TaK₂F₆ (#136) by r2SCAN -> hull distance 135 meV per atom, E_coh 4.88 eV per atom, crystallographic density Dx 3.59 g/cc, formation energy with SOC -3.218 eV per atom
Ti₃Ta₄ (#191) by PBEsol+DMFT -> maximum long-time d-shell magnetic moment in the paramagnetic phase 0.211 μB, largest instantaneous d-shell magnetic moment 1.633 μB, quasiparticle mass enhancement 1/Z 1.107
La4Ge3 (I-43d) by HSE06+SOC -> undoped Seebeck coefficient at 300 K in the density-of-states scattering model 47 uV/K, undoped Seebeck coefficient at 600 K in the density-of-states scattering model 46 uV/K, undoped Seebeck coefficient at 900 K in the density-of-states scattering model 41 uV/K
NiMg₃O₄ (#139), temperature: 300, grain: 20 by r2SCAN+U -> r2SCAN+U BTE 4ph share of heat-carrying phonon scattering at T = 300 K 5.7 %, r2SCAN+U BTE phonon MFP at 50% thermal conductivity accumulation at 300 K 213.9 nm
ZnCa₂N₂ (#139), (1 0 1) face, outermost layer Ca, subsurface N, from the bulk band edges by r2SCAN -> surface ionization potential 2.1 eV
BiLi₂NaBr₆ (#146) by r2SCAN+rVV10 -> effective mass of electrons 1.10 m_e
GaFe₅ (#123) by LDA -> average DOS within approximately ±0.2 eV of the Fermi level 0.875 states/eV per atom, spin polarization near EF -35.63 %, max. atomic spin moment ms 2.482 μB
rutile TiO₂ (#136), F_{O} center, optimal growth conditions for forming the defect by r2SCAN with HSE06 band edges (remark: further charges may be stable) -> energy of defect formation with the Fermi level at the gap centre -1.23 eV